Calculated properties

BaCaCoN2 in C2/m, No. 12
functional: r2SCAN meta-GGA
net magnetic moment per formula unit: 0.00 μB

Nd3Au3Bi4 in I-43d, No. 220
functional: r²SCAN+rVV10
remark: 4f moments left out
net magnetic moment per formula unit: 0.00 μB

Ni2Pd5Pt5Si6 in Amm2
functional: DFT (PBE)
net magnetic moment per formula unit: 0.00 μB

C40 tantalum disilicide
functional: DFT (PBE)
net magnetic moment per formula unit: 0.00 μB

Ti2NbVO8 in C222
functional: MS2
remark: another spin order may be lower
net magnetic moment per formula unit: 2.00 μB

Cu2Sb-type MnAlGe in P4/nmm
functional: r2SCAN meta-GGA
net magnetic moment per formula unit: 2.34 μB

Mg3MnFeO5 in Cm
functional: r2SCAN meta-GGA
net magnetic moment per formula unit: 0.00 μB

BaCa2Fe6O12 in P-6, No. 174
functional: r2SCAN meta-GGA
net magnetic moment per formula unit: 0.00 μB

Sr6Ga2O8(NH2)F in C2, No. 5
functional: r2SCAN meta-GGA
net magnetic moment per formula unit: 0.00 μB

Ta2CoAl3 in P6_3/mmc, No. 194
functional: r2SCAN meta-GGA
net magnetic moment per formula unit: 0.00 μB

CrTi2O5 in C2/c, No. 15
functional: r2SCAN meta-GGA
net magnetic moment per formula unit: 2.0 μB

SrPb3Bi4 in Pm-3m
functional: r2SCAN meta-GGA
net magnetic moment per formula unit: 0.00 μB

Co2Pt4CuAu in P4mm, No. 99
functional: r2SCAN meta-GGA
net magnetic moment per formula unit: 5.29 μB

sodium hydrogen sulfide (NaSH) in R3m, No. 160
functional: HSE06+D3
net magnetic moment per formula unit: 0.00 μB

NaBaFeAmO6 in F-43m, No. 216
functional: r²SCAN+U
net magnetic moment per formula unit: 8.0 μB

HfZrFe2H6 in Amm2, No. 38
functional: r2SCAN meta-GGA
net magnetic moment per formula unit: 0.00 μB

KBaTiOsO6 in P4/nmm, No. 129
functional: r²SCAN+U
net magnetic moment per formula unit: 0.00 μB

rock-salt zinc(II) selenide
functional: r2SCAN meta-GGA
net magnetic moment per formula unit: 0.00 μB

MgRhF6 in P-3, No. 147
functional: DFT (PBEsol)
remark: another spin order may be lower
net magnetic moment per formula unit: 0.64 μB

Ba2SnS4 in P21/c
functional: r²SCAN+rVV10
net magnetic moment per formula unit: 0.00 μB

K2Ba6Pt3 in P-3m1
functional: r²SCAN+rVV10
net magnetic moment per formula unit: 0.00 μB

manganese(II) telluride (MnTe) in P6_3/mmc, No. 194
functional: WC
remark: other calculations of this phase find no net moment
net magnetic moment per formula unit: 1.89 μB

potassium manganese trifluoride (KMnF3) in P2_1/m, No. 11
functional: DFT (PBEsol)
remark: not the ground state
net magnetic moment per formula unit: 5.0 μB

PbZrSiO5 in C2/c, No. 15
functional: r²SCAN+rVV10
net magnetic moment per formula unit: 0.00 μB